compound & symmetry & functional & unit cell volume [Å³] & number of atoms in the cell \\
\hline
Bi1 In1 O4 & Cmmm & HSE06+D3 & 155.2 & 12 \\